NbSiP (P4/nmm, #129), +4.5% shear strain between [001] and [110]
functional: TPSS
theoretical bandgap: 0.0 eV

Lu3BiO3 (C2/m)
functional: r2SCAN
F_vib(50 K): 42 meV per atom
F_vib(100 K): 38 meV per atom
F_vib(200 K): 19 meV per atom
F_vib(298 K): -8 meV per atom
F_vib(600 K): -134 meV per atom
F_vib(1000 K): -359 meV per atom

zinc oxide ZnO (P3m1, #156)
functional: r2SCAN
remark: signs depend on the cell's orientation
optical-phonon contribution to the Pockels tensor element r33: -0.63 pm/V
optical-phonon contribution to the Pockels tensor element r13: -0.07 pm/V
optical-phonon contribution to the Pockels tensor element r51: 0.16 pm/V
optical-phonon contribution to the Pockels tensor element r22: 0.00 pm/V

iron rhodium selenide FeRh2Se4 (P-1, #2), Cr at the Fe position (Cr_Fe), 1 in 4
functional: HSE06
remark: doubtful: it includes the strain energy of another functional's geometry
substitution energy E_sub: -2.1 eV

Ca7Ge2NbN9 (P2_1/m, #11)
functional: r2SCAN
energy above the convex hull: 0.0 meV per atom
cohesive energy (E_coh): 4.88 eV/atom
mass density: 3.87 g/cm³

stannite Cu2HgGeS4(001) (I-42m, #121), outermost layer half a layer of Cu, subsurface 2 S, from the bulk band edges
functional: r2SCAN
surface EA: 4.6 eV

film of cubic ErSb (100) on tetragonal Zr3GeO8 (001)
functional: r2SCAN+rVV10 with HSE06 band edges
remark: this method failed a lab check: a barrier's change between two metals on one substrate; 4f levels left out
ΦBn: 1.36 eV
ΦBp: 4.35 eV

Sc-Ir-Zn compound Sc3Ir4Zn (P4/mmm, #123)
functional: r2SCAN
theoretical bandgap: 0.0 eV

Sc-Rh-Cu compound ScRhCu4 (F-43m, #216)
functional: r2SCAN
free-carrier plasma energy without interband screening: 3.90 eV
lowest plasmon energy: 7.72 eV
percentage of solar radiation absorbed by an opaque slab: 37 %
visible light transmittance of a 10 nm film: 17 %
absorptive part ε2 of the interband dielectric function averaged from 800 to 2500 nm: 44

KTcF6 (P312)
functional: r2SCAN
net magnetic moment μ: 0.2 Bohr magnetons per atom

CdAs2 (I4122), As vacancy
functional: r2SCAN+rVV10 with HSE06 band edges
(1+/0) defect level above the top of the valence band: 0.92 eV
donor ionization energy (1+/0): 0.01 eV

Pb3O2(CO3) (Pnma, #62)
functional: HSE06
theoretical bandgap: 3.5 eV

Mg-Ga compound Mg5Ga4 (C2/m, #12)
functional: r2SCAN
free-carrier plasma frequency: 5.69 eV
Fermi velocity vF (rms): 8.01 ×10⁵ m/s
interconnect figure of merit ρλ: 13.4 ×10⁻¹⁶ Ω m²
min. plasma freq.: 4.54 eV
ħω_p (max): 6.42 eV
product of resistivity and electron mean free path along the most favourable axis: 10.7 ×10⁻¹⁶ Ω m²

N2H9InP2O8 (Fdd2)
functional: r2SCAN
electric field gradient Vzz at N: -0.81 ×10²¹ V/m²
ηQ(N): 0.44
magnitude of the N quadrupole coupling constant: 0.400 MHz
highest ν_NQR(N): 0.344 MHz
electric field gradient Vzz at In: 4.23 ×10²¹ V/m²
ηQ(In): 0.01

Zn4OSe3 (P-43m)
functional: a fit to the RPA's screening (on r2SCAN's bands)
screening parameter: 1.25 Å⁻¹

cesium barium bismuth iodide CsBaBiI6 (P312, #149)
functional: r2SCAN+rVV10
mean net atomic charge of Cs from Bader analysis: 0.84 e
mean net atomic charge of Ba from Bader analysis: 1.51 e
mean net atomic charge of Bi from Bader analysis: 1.24 e
mean net atomic charge of I from Bader analysis: -0.60 e